Computed values

Nb2SnC MAX phase by r2SCAN -> distance to the convex hull 0.0 meV per atom, cohesive energy per atom 6.42 eV per atom, electronic DOS g(EF) 0.41 per eV per atom, unrenormalized Sommerfeld coefficient γ0 3.84 mJ/(mol K²), calculated density 8.26 g/cm³, SOC-corrected formation energy -0.487 eV per atom [observed: Sommerfeld coefficient 3.148 mJ/(mol K²) (MAX phase, low-temperature heat capacity), density 8.4 g/cm³ (theoretical density from lattice parameters)]
Ta2Mo4Ga3C3 (C2/c, No. 15) by r2SCAN -> distance to the convex hull 68 meV per atom, cohesive energy per atom 6.10 eV per atom, electronic DOS g(EF) 0.62 per eV per atom, unrenormalized Sommerfeld coefficient γ0 17.4 mJ/(mol K²), calculated density 10.11 g/cm³, SOC-corrected formation energy -0.278 eV per atom
Pt6AuZn (P4/mmm, No. 123) by r2SCAN -> distance to the convex hull 44 meV per atom, cohesive energy per atom 5.03 eV per atom, electronic DOS g(EF) 0.83 per eV per atom, unrenormalized Sommerfeld coefficient γ0 15.68 mJ/(mol K²), calculated density 19.46 g/cm³, SOC-corrected formation energy -0.148 eV per atom
Nb2MnNi9 (P4/mmm, No. 123) by r2SCAN -> distance to the convex hull 36 meV per atom, cohesive energy per atom 5.05 eV per atom, electronic DOS g(EF) 0.26 per eV per atom, unrenormalized Sommerfeld coefficient γ0 7.3 mJ/(mol K²), calculated density 9.01 g/cm³
AgTe2Se3 (I4/mmm, No. 139) by r²SCAN+rVV10 -> distance to the convex hull 44 meV per atom, cohesive energy per atom 2.72 eV per atom, electronic DOS g(EF) 0.45 per eV per atom, unrenormalized Sommerfeld coefficient γ0 6.42 mJ/(mol K²), calculated density 6.53 g/cm³, SOC-corrected formation energy -0.009 eV per atom
CdSnAs2 (P-4m2, No. 115) by r²SCAN+rVV10 -> distance to the convex hull 24 meV per atom, cohesive energy per atom 2.89 eV per atom, electronic DOS g(EF) 0.013 per eV per atom, unrenormalized Sommerfeld coefficient γ0 0.12 mJ/(mol K²), calculated density 5.66 g/cm³, SOC-corrected formation energy -0.156 eV per atom [observed: CdSnAs2 (I-42d): formation enthalpy -60.7 kJ/mol; CdSnAs2 (chalcopyrite, I-42d): density 5.72 g/cm³]
Ta3MoSeS7 (R3m) by r²SCAN+rVV10 -> distance to the convex hull 6 meV per atom, cohesive energy per atom 5.72 eV per atom, electronic DOS g(EF) 0.47 per eV per atom, unrenormalized Sommerfeld coefficient γ0 13.3 mJ/(mol K²), calculated density 6.69 g/cm³, SOC-corrected formation energy -1.116 eV per atom
Nb2Ga (P42/mnm, No. 136) by r2SCAN -> distance to the convex hull 13 meV per atom, cohesive energy per atom 5.60 eV per atom, electronic DOS g(EF) 0.60 per eV per atom, unrenormalized Sommerfeld coefficient γ0 4.26 mJ/(mol K²), calculated density 8.42 g/cm³
Pd6AlSb (P4/mmm, No. 123) by r2SCAN -> distance to the convex hull 24 meV per atom, cohesive energy per atom 4.36 eV per atom, electronic DOS g(EF) 0.22 per eV per atom, unrenormalized Sommerfeld coefficient γ0 4.16 mJ/(mol K²), calculated density 10.65 g/cm³, SOC-corrected formation energy -0.510 eV per atom
Zr2IrPdCu2Al2 (P-4m2, No. 115) by r2SCAN -> distance to the convex hull 76 meV per atom, cohesive energy per atom 5.35 eV per atom, electronic DOS g(EF) 0.50 per eV per atom, unrenormalized Sommerfeld coefficient γ0 9.44 mJ/(mol K²), calculated density 8.76 g/cm³, SOC-corrected formation energy -0.652 eV per atom
La2Y3Ga4 (P21/c, No. 14) by r2SCAN -> distance to the convex hull 0.0 meV per atom, cohesive energy per atom 4.19 eV per atom, electronic DOS g(EF) 0.68 per eV per atom, unrenormalized Sommerfeld coefficient γ0 14.49 mJ/(mol K²), calculated density 5.67 g/cm³
Ni8P (I4/mmm, No. 139) by r2SCAN -> distance to the convex hull 92 meV per atom, cohesive energy per atom 4.61 eV per atom, electronic DOS g(EF) 0.82 per eV per atom, unrenormalized Sommerfeld coefficient γ0 17.37 mJ/(mol K²), calculated density 8.87 g/cm³
Ba3CuOs2O9 (C2/m, No. 12) by r2SCAN -> distance to the convex hull 4 meV per atom, cohesive energy per atom 5.44 eV per atom, electronic DOS g(EF) 0.44 per eV per atom, unrenormalized Sommerfeld coefficient γ0 15.5 mJ/(mol K²), calculated density 8.33 g/cm³, SOC-corrected formation energy -1.992 eV per atom
La8ZnGa2 (C2/m, No. 12) by r2SCAN -> distance to the convex hull 28 meV per atom, cohesive energy per atom 3.82 eV per atom, electronic DOS g(EF) 0.95 per eV per atom, unrenormalized Sommerfeld coefficient γ0 24.6 mJ/(mol K²), calculated density 6.45 g/cm³
Ti2AgAl (P4/mmm) by r2SCAN -> distance to the convex hull 51 meV per atom, cohesive energy per atom 4.17 eV per atom, electronic DOS g(EF) 0.59 per eV per atom, unrenormalized Sommerfeld coefficient γ0 5.56 mJ/(mol K²), calculated density 5.77 g/cm³
Sc3In2Al (P4/mmm, No. 123) by r2SCAN -> distance to the convex hull 7 meV per atom, cohesive energy per atom 3.93 eV per atom, electronic DOS g(EF) 0.53 per eV per atom, unrenormalized Sommerfeld coefficient γ0 7.50 mJ/(mol K²), calculated density 5.09 g/cm³
Ba8RhAu4 (R-3m, No. 166) by r2SCAN -> distance to the convex hull 37 meV per atom, cohesive energy per atom 3.26 eV per atom, electronic DOS g(EF) 0.69 per eV per atom, unrenormalized Sommerfeld coefficient γ0 21.2 mJ/(mol K²), calculated density 5.85 g/cm³, SOC-corrected formation energy -0.525 eV per atom
Sc2Ir5GeSi2 (P4/mbm) by r2SCAN -> distance to the convex hull 85 meV per atom, cohesive energy per atom 6.57 eV per atom, electronic DOS g(EF) 0.29 per eV per atom, unrenormalized Sommerfeld coefficient γ0 6.8 mJ/(mol K²), calculated density 12.94 g/cm³, SOC-corrected formation energy -0.852 eV per atom
VCrC (P3m1, No. 156) by r2SCAN -> distance to the convex hull 155 meV per atom, cohesive energy per atom 5.51 eV per atom, electronic DOS g(EF) 0.54 per eV per atom, unrenormalized Sommerfeld coefficient γ0 3.84 mJ/(mol K²), calculated density 6.20 g/cm³
La4Sn2N (P21/m, No. 11) by r2SCAN -> distance to the convex hull 34 meV per atom, cohesive energy per atom 4.92 eV per atom, electronic DOS g(EF) 0.21 per eV per atom, unrenormalized Sommerfeld coefficient γ0 3.50 mJ/(mol K²), calculated density 6.05 g/cm³, SOC-corrected formation energy -1.065 eV per atom
Ti6GaC4 (Cmcm, No. 63) by r2SCAN -> distance to the convex hull 16 meV per atom, cohesive energy per atom 6.48 eV per atom, electronic DOS g(EF) 0.41 per eV per atom, unrenormalized Sommerfeld coefficient γ0 10.6 mJ/(mol K²), calculated density 5.11 g/cm³
La3Pd4Si2 (C2/m, No. 12) by r2SCAN -> distance to the convex hull 39 meV per atom, cohesive energy per atom 5.09 eV per atom, electronic DOS g(EF) 0.66 per eV per atom, unrenormalized Sommerfeld coefficient γ0 13.95 mJ/(mol K²), calculated density 7.36 g/cm³
Ti2WIn (P4/mmm, No. 123) by r2SCAN -> distance to the convex hull 0.0 meV per atom, cohesive energy per atom 5.15 eV per atom, electronic DOS g(EF) 0.60 per eV per atom, unrenormalized Sommerfeld coefficient γ0 5.68 mJ/(mol K²), calculated density 9.41 g/cm³, SOC-corrected formation energy -0.209 eV per atom
CuPtCrO6 (P-31c) by r2SCAN -> distance to the convex hull 181 meV per atom, cohesive energy per atom 4.34 eV per atom, electronic DOS g(EF) 0.38 per eV per atom, unrenormalized Sommerfeld coefficient γ0 8.10 mJ/(mol K²), calculated density 7.51 g/cm³, SOC-corrected formation energy -1.004 eV per atom